Computed values

TiPdAs (space group Pnma, No. 62) by GGA-PBE → net moment m per formula unit 0.00 μB
CdSc<sub>2</sub>O<sub>4</sub> (space group Fd-3m, No. 227) by r2SCAN meta-GGA → net moment m per formula unit 0.00 μB
AlHSiO<sub>4</sub> (space group P2/m, No. 10) by GGA-PBE → net moment m per formula unit 0.00 μB
Sc<sub>3</sub>Ti<sub>3</sub>FeSb<sub>2</sub> (space group P-62m, No. 189) by TPSS (remark: another spin order may be lower) → net moment m per formula unit 2.72 μB
Sc<sub>2</sub>FeH<sub>2</sub> (space group I4/mmm, No. 139) by r2SCAN meta-GGA → net moment m per formula unit 0.00 μB
RbMn<sub>2</sub>ScTe<sub>4</sub> (space group Fmm2, No. 42) by r²SCAN+rVV10 → net moment m per formula unit 0.00 μB
BaCuO<sub>2</sub> (space group C2, No. 5) by r²SCAN+U+rVV10 → net moment m per formula unit 0.00 μB
CsGdSe<sub>2</sub> (space group R-3m, No. 166) by GGA-PBEsol (remark: other calculations of this phase find no net moment) → net moment m per formula unit 7.0 μB
TmPtIn (space group P-62m) by r2SCAN meta-GGA (remark: 4f moments left out) → net moment m per formula unit 0.00 μB
Na<sub>2</sub>Mo<sub>2</sub>O<sub>7</sub> (space group P2<sub>1</sub>, No. 4) by r²SCAN+rVV10 → net moment m per formula unit 0.00 μB
Cs<sub>2</sub>MnSnTe<sub>4</sub> (space group Fddd, No. 70) by HISS (remark: other calculations of this phase find no net moment) → net moment m per formula unit 5.00 μB
cherepanovite (RhAs) by r2SCAN meta-GGA → net moment m per formula unit 0.00 μB
Fe2Co2Al7 (space group I4/mmm) by r2SCAN meta-GGA (remark: the magnetic order is undecided) → net moment m per formula unit 0.00 μB
Na<sub>2</sub>SnCl<sub>4</sub> (space group Cmmm, No. 65) by r²SCAN+rVV10 → net moment m per formula unit 0.00 μB
Mn<sub>2</sub>CoMg (space group F-43m, No. 216) by optB88-vdW (remark: not the ground state) → net moment m per formula unit 7.56 μB
W<sub>2</sub>SiSe<sub>4</sub>S<sub>2</sub> (space group P-3m1, No. 164) by r²SCAN+rVV10 → net moment m per formula unit 0.00 μB
Nb<sub>3</sub>B<sub>3</sub>C (space group Cmcm, No. 63) by r2SCAN meta-GGA → net moment m per formula unit 0.00 μB
FeCo<sub>2</sub>B<sub>4</sub> (space group Immm, No. 71) by r2SCAN meta-GGA (remark: another spin order may be lower) → net moment m per formula unit 2.56 μB
Li<sub>2</sub>BrCl (space group R-3m, No. 166) by r2SCAN meta-GGA → net moment m per formula unit 0.00 μB
ZnGeTeO<sub>6</sub> (space group P312, No. 149) by r2SCAN meta-GGA → net moment m per formula unit 0.00 μB
La<sub>2</sub>Rh<sub>9</sub>Ga<sub>6</sub> (space group P6/mmm, No. 191) by r2SCAN meta-GGA → net moment m per formula unit 0.00 μB
CsInVCl<sub>6</sub> (space group P312, No. 149) by r²SCAN+rVV10 (remark: not the ground state) → net moment m per formula unit 3.00 μB
Fe<sub>4</sub>NiPt<sub>5</sub>Cu<sub>2</sub> (space group I4/mmm, No. 139) by r2SCAN meta-GGA (remark: another spin order may be lower) → net moment m per formula unit 14.45 μB
infinite-layer CaCuO<sub>2</sub> by r²SCAN+U+rVV10 → net moment m per formula unit 0.00 μB
CaNi<sub>4</sub>Au<sub>8</sub> (space group I4/mmm, No. 139) by r2SCAN meta-GGA → net moment m per formula unit 0.00 μB
ilmenite NiTiO3 (space group R-3) by DFT-LDA (remark: not the ground state) → net moment m per formula unit 2.0 μB
Fe3Pt (space group Pm-3n) by r2SCAN meta-GGA → net moment m per formula unit 9.30 μB
YbFeO3 (space group R3c) by r2SCAN meta-GGA → net moment m per formula unit 0.00 μB
AgGaSiTe<sub>4</sub> (space group I-4, No. 82) by r²SCAN+rVV10 → net moment m per formula unit 0.00 μB
Rb<sub>2</sub>CO<sub>3</sub> (space group P6<sub>3</sub>/mcm, No. 193) by GGA-PBE → net moment m per formula unit 0.00 μB
Ba<sub>3</sub>YbB<sub>8</sub>S<sub>16</sub> (space group P422, No. 89) by r2SCAN meta-GGA → net moment m per formula unit 0.00 μB
K<sub>2</sub>Fe<sub>2</sub>O<sub>3</sub> (space group I2<sub>1</sub>3, No. 199) by r2SCAN meta-GGA → net moment m per formula unit 0.00 μB